{"compound": "MgGeN2", "space_group": "R-3m", "system": "-1.5% biaxial strain in the (0001) plane", "method": "PET-MAD-S 1.6+D3(BJ) (machine-learned potential)", "total energy per atom referenced to zero strain [meV atom⁻¹]": 8.446, "average in-plane stress (tensile positive) [GPa]": -10.12}
{"compound": "zinc-blende GaAs", "space_group": "F-43m", "system": "+4.5% biaxial strain in the (001) plane, other dimensions held", "method": "DFT-PBEsol", "remark": "doubtful", "total energy per atom referenced to zero strain [meV atom⁻¹]": 37.83, "average in-plane stress (tensile positive) [GPa]": 5.610}
{"compound": "B1 MgO", "system": "-1% (110) biaxial strain", "method": "DFT-PBEsol", "total energy per atom referenced to zero strain [meV atom⁻¹]": 2.321, "average in-plane stress (tensile positive) [GPa]": -3.994}
{"compound": "CaSb₂Zn₂", "space_group": "P-3m1", "system": "-0.5% (0001) biaxial strain", "method": "r2SCAN+D4", "total energy per atom referenced to zero strain [meV atom⁻¹]": 0.470, "average in-plane stress (tensile positive) [GPa]": -0.613}
{"compound": "Nowotny–Juza LiNZn", "system": "+3% biaxial (111) strain at constant perpendicular cell length", "method": "PET-OMAD-S+D3(BJ) (machine-learned potential)", "total energy per atom referenced to zero strain [meV atom⁻¹]": 15.20, "average in-plane stress (tensile positive) [GPa]": 8.251}
{"compound": "B2 PdCu", "space_group": "Pm-3m", "system": "-2.4% biaxial strain in the (001) plane", "method": "MEAM (force field)", "total energy per atom referenced to zero strain [meV atom⁻¹]": 1.174, "average in-plane stress (tensile positive) [GPa]": -0.438}
{"compound": "zinc-blende SZn", "system": "-3% [001] uniaxial strain", "method": "PET-OMat-S (machine-learned potential)", "total energy per atom referenced to zero strain [meV atom⁻¹]": 3.044, "uniaxial stress σ (positive in tension) [GPa]": -1.610}
{"compound": "macedonite (O₃PbTi)", "system": "-3% biaxial (001) strain at constant perpendicular cell length", "method": "LAK", "remark": "doubtful: it relaxed to a cell whose proportions differ from the given one's by over 8%", "total energy per atom referenced to zero strain [meV atom⁻¹]": 25.79, "average in-plane stress (tensile positive) [GPa]": -10.68}
{"compound": "wurtzite OZn", "system": "+2% biaxial (0001) strain at constant perpendicular cell length", "method": "MACE-MPA-0 (machine-learned potential)", "total energy per atom referenced to zero strain [meV atom⁻¹]": 8.773, "average in-plane stress (tensile positive) [GPa]": 5.381}
{"compound": "half-Heusler NiSbSc", "system": "+0.5% (111) biaxial strain", "method": "DFT-PBEsol", "total energy per atom referenced to zero strain [meV atom⁻¹]": 0.604, "average in-plane stress (tensile positive) [GPa]": 1.136}
{"compound": "ordered Mg₀.₅Cd₀.₅S", "space_group": "P3m1", "system": "+3% axial strain along [0001] at fixed cross-section", "method": "DFT-PBEsol", "total energy per atom referenced to zero strain [meV atom⁻¹]": 5.462, "uniaxial stress σ (positive in tension) [GPa]": 2.661}
{"compound": "MgAl2O4 spinel", "space_group": "Fd-3m", "system": "-3% uniaxial strain along [001], other dimensions held", "method": "PET-OMAD-S (machine-learned potential)", "total energy per atom referenced to zero strain [meV atom⁻¹]": 7.120, "uniaxial stress σ (positive in tension) [GPa]": -8.017}
{"compound": "AuAg2Bi2", "space_group": "Cmce", "system": "+1.2% biaxial strain in the (100) plane", "method": "PET-OMAD-S (machine-learned potential)", "total energy per atom referenced to zero strain [meV atom⁻¹]": 2.051, "average in-plane stress (tensile positive) [GPa]": 1.141}
{"compound": "hexagonal LiO", "system": "+1.5% (11-20) biaxial strain", "method": "DFT-PBEsol", "total energy per atom referenced to zero strain [meV atom⁻¹]": 1.388, "average in-plane stress (tensile positive) [GPa]": 2.456}
{"compound": "ordered AlP₀.₅Sb₀.₅", "space_group": "P3m1", "system": "-3% (0001) biaxial strain", "method": "PBE+D3(BJ)", "total energy per atom referenced to zero strain [meV atom⁻¹]": 21.20, "average in-plane stress (tensile positive) [GPa]": -4.832}
{"compound": "GeSi₅", "space_group": "P3m1", "system": "+1.5% (0001) biaxial strain", "method": "Tersoff (force field)", "total energy per atom referenced to zero strain [meV atom⁻¹]": 5.879, "average in-plane stress (tensile positive) [GPa]": 3.015}
{"compound": "hcp Mg", "space_group": "P6₃/mmc", "system": "+0.5% (0001) biaxial strain", "method": "EAM (force field)", "total energy per atom referenced to zero strain [meV atom⁻¹]": 0.256, "average in-plane stress (tensile positive) [GPa]": 0.350}
{"compound": "nitratine (NNaO₃)", "system": "+1.5% (11-20) biaxial strain", "method": "PET-OMAD-S (machine-learned potential)", "total energy per atom referenced to zero strain [meV atom⁻¹]": 0.800, "average in-plane stress (tensile positive) [GPa]": 0.663}
{"compound": "β-cristobalite O₂Si", "space_group": "I-42d", "system": "-1% (001) biaxial strain", "method": "PET-OMAD-S+D3(BJ) (machine-learned potential)", "total energy per atom referenced to zero strain [meV atom⁻¹]": 0.343, "average in-plane stress (tensile positive) [GPa]": -0.390}
{"compound": "layered CoLiO₂", "space_group": "R-3m", "system": "-2% (10-10) biaxial strain", "method": "WC", "total energy per atom referenced to zero strain [meV atom⁻¹]": 6.482, "average in-plane stress (tensile positive) [GPa]": -6.808}
{"compound": "beta-Mg₂Si", "system": "+1% biaxial (110) strain at constant perpendicular cell length", "method": "DFT-PBEsol", "total energy per atom referenced to zero strain [meV atom⁻¹]": 1.838, "average in-plane stress (tensile positive) [GPa]": 1.377}
{"compound": "cubic AsB", "system": "+2.25% biaxial (001) strain at constant perpendicular cell length", "method": "PBE+D3", "total energy per atom referenced to zero strain [meV atom⁻¹]": 13.75, "average in-plane stress (tensile positive) [GPa]": 6.843}
{"compound": "InAlTe2", "space_group": "R-3m", "system": "+2.4% uniaxial strain along [11-20]", "method": "PET-MAD-S 1.6 (machine-learned potential)", "total energy per atom referenced to zero strain [meV atom⁻¹]": 2.622, "uniaxial stress σ (positive in tension) [GPa]": 1.230}
{"compound": "rutile IrO₂", "system": "-2.25% (100) biaxial strain", "method": "MACE-MPA-0 (machine-learned potential)", "total energy per atom referenced to zero strain [meV atom⁻¹]": 8.292, "average in-plane stress (tensile positive) [GPa]": -5.215}